Within DFT-r2SCAN, ditantalum boride in I4/mcm is found to have a nearest neighbours (B–B) of 2.43 Å and a nearest neighbours (Ta–B) of 2.48 Å.
Within DFT-r2SCAN, BaCu4Al2 in I4/mcm is found to have a nearest neighbours (Cu–Cu) of 2.43 Å, a nearest neighbours (Cu–Al) of 2.55 Å and a nearest neighbours (Ba–Cu) of 3.17 Å.
SrCa6Rh in C2/c was studied in DFT-r2SCAN, where its nearest neighbours (Ca–Rh) equals 2.75 Å and its nearest neighbours (Sr–Ca) equals 4.01 Å.
Sc6Ni5Ga in Cmmm was studied in DFT-r2SCAN, where its nearest neighbours (Sc–Ni) equals 2.70 Å and its nearest neighbours (Sc–Ga) equals 2.79 Å.
Cs3AcBi2Se6 in C2/m was studied in r²SCAN+rVV10, where its nearest neighbours (Bi–Se) equals 2.98 Å, its nearest neighbours (Ac–Se) equals 3.10 Å and its nearest neighbours (Cs–Se) equals 3.53 Å.
ZrTaCN in R3m was studied in DFT-r2SCAN, where its nearest neighbours (Ta–C) equals 2.19 Å, its nearest neighbours (Ta–N) equals 2.26 Å and its nearest neighbours (Zr–C) equals 2.28 Å.
Within DFT-r2SCAN, Ca4AgSn3 in P4/mmm is found to have a nearest neighbours (Ca–Ag) of 3.26 Å and a nearest neighbours (Ca–Sn) of 3.26 Å.
Within DFT-r2SCAN, Li2CdSn in Fm-3m is found to have a nearest neighbours (Li–Cd) of 2.89 Å and a nearest neighbours (Li–Sn) of 2.89 Å.
Within DFT-r2SCAN, CuSn in Pnma is found to have a nearest neighbours (Cu–Cu) of 2.49 Å and a nearest neighbours (Cu–Sn) of 2.69 Å.
BaLaCu2Ge2 in P-3m1 was studied in DFT-r2SCAN, where its nearest neighbours (Cu–Ge) equals 2.47 Å, its nearest neighbours (La–Ge) equals 3.23 Å and its nearest neighbours (Ba–Cu) equals 3.50 Å.
Within DFT-r2SCAN, arsenopyrite-type FeSbS is found to have a nearest neighbours (Fe–S) of 2.19 Å and a nearest neighbours (Fe–Sb) of 2.54 Å.
CrPd5Cu4 in P4/mmm was studied in DFT-r2SCAN, where its nearest neighbours (Pd–Cu) equals 2.57 Å and its nearest neighbours (Cr–Pd) equals 2.67 Å.